MS0 predicts that CsN$_3$ (cesium azide) [P4/mmm] has a cell volume V of 92.67 Å³ and a number of formula units Z of 1.
PBEsol gives InAlTe$_3$ [P6$_3$/mmc] a cell volume V (10 atoms) of 317.6 Å³.
r2SCAN+rVV10 predicts that NbCr$_2$S$_6$ [C2/m] has a cell volume V (Z = 2) of 330.7 Å³.
PBE predicts that Ga$_3$As$_2$Bi [I$\bar{4}$m2] has a cell volume V of 321.7 Å³ and a number of atoms in the cell of 12.
MACE-MPA-0 (machine-learned potential) gives Y$_3$Co$_7$Cu$_2$ [R$\bar{3}$m] a cell volume V (hexagonal axes) of 535.3 Å³ and a number of atoms in the cell of 36.
TM predicts that chalcopyrite silver aluminum telluride has a cell volume V of 478.2 Å³, a number of formula units Z of 4 and a volume per atom of 29.89 Å³.
PBEsol gives Ti$_2$V$_2$Si$_3$Ge [Pmmm] a cell volume V of 110.4 Å³, a number of formula units Z of 1 and a volume per atom of 13.80 Å³.
r²SCAN gives Ti$_5$Rh$_3$ [Im$\bar{3}$m] a cell volume V (Z = 2) of 239.0 Å³.
HSE06 predicts that Na$_2$MnTe$_2$ [Ibam] has a cell volume V (Z = 4) of 602.6 Å³.
PBEsol predicts that Sr$_4$S$_3$Se [Pm$\bar{3}$m] has a cell volume V of 219.2 Å³ and a number of formula units Z of 1.
r2SCAN+rVV10 gives SrZnSe$_2$ [P$\bar{4}$m2] a cell volume V (4 atoms) of 122.2 Å³.
vdW-DF3-opt1 gives CdSe (cadmium selenide) [P3$_2$21] a cell volume V (6 atoms) of 146.9 Å³ and a volume per atom of 24.48 Å³.
rVV10 predicts that GeSb$_2$Se$_4$ [R3m] has a cell volume V (hexagonal axes, 21 atoms) of 572.3 Å³.
PBEsol gives Rb2NbSeBr3Cl2 [Fmm2] a cell volume V (36 atoms) of 1094 Å³.
HISS gives Cu2HgSiSTe2Se [Cm] a cell volume V (16 atoms) of 391.2 Å³.
LDA gives half-Heusler HfPtGe [F$\bar{4}$3m] a cell volume V of 222.8 Å³ and a number of atoms in the cell of 12.